Computed values

Task: estimate the DFT-r2SCAN result for Cu2MgSnSe4 (space group I-4).
Answer: stiffness coefficient c11 76.9 GPa, stiffness coefficient c12 50.0 GPa, stiffness coefficient c13 50.2 GPa, stiffness coefficient c33 78.5 GPa, stiffness coefficient c44 32.0 GPa and stiffness coefficient c66 31.4 GPa

Task: estimate the DFT-r2SCAN result for hexagonal MnNbP (space group P6̄2m).
Answer: Fermi-level DOS projected onto Nb 4d orbitals (per eV per Nb atom) 0.64, Fermi-level DOS projected onto Mn 3d orbitals (per eV per Mn atom) 0.51 and Fermi-level DOS projected onto P 3p orbitals (per eV per P atom) 0.069

Q: What does DFT-r2SCAN give for tetragonal NiCoNb₄ (space group I422)?
A: The Nb 4d orbital occupancy per atom is 4.3, the centre of gravity of the occupied Nb 4d states with respect to the Fermi energy is -2.16 eV, the Co 3d orbital occupancy per atom is 7.8, the centre of gravity of the occupied Co 3d states with respect to the Fermi energy is -2.18 eV, the Ni 3d orbital occupancy per atom is 8.7 and the centre of gravity of the occupied Ni 3d states with respect to the Fermi energy is -2.81 eV.

Q: What does r²SCAN+rVV10 give for rhombohedral ThOI (space group R3̄m)?
A: The thorium electric field gradient (V_zz) is 11.7 ×10²¹ V/m², the asymmetry parameter of the electric field gradient at Th is 0.00, the abs(C_Q) for Th is 876 MHz, the maximum thorium nuclear quadrupole resonance (NQR) frequency is 263 MHz, the oxygen electric field gradient (V_zz) is 0.41 ×10²¹ V/m² and the asymmetry parameter of the electric field gradient at O is 0.00.

Task: estimate the DFT-r2SCAN result for CaPdZn11 (space group C2/m).
Answer: ε_2^inter(0.5 eV) 153, ε_2^inter(0.75 eV) 80, ε_2^inter(1 eV) 45, ε_2^inter(1.25 eV) 32, ε_2^inter(1.5 eV) 26 and ε_2^inter(2 eV) 18

Q: What does r²SCAN+U give for MnAlW2O8 (space group Pc)?
A: The bulk modulus K is 186 GPa.

Q: What does DFT-r2SCAN give for K2AlF5·H2O (space group Cmcm)?
A: The Pugh's ductility index (B/G) is 2.23, the longitudinal sound velocity v_L is 3.99 km s⁻¹, the transverse elastic wave velocity v_t is 2.11 km s⁻¹, the mean sound velocity v_m is 2.36 km s⁻¹, the θ_Debye is 305 K and the κ_ph,min is 0.86 W/m·K.

Q: What does DFT-HSE06 give for rhombohedral CaCN₂ (space group R3̄m)?
A: The computed direct band gap is 5.63 eV and the computed band-gap energy (incl. SOC) is 4.81 eV.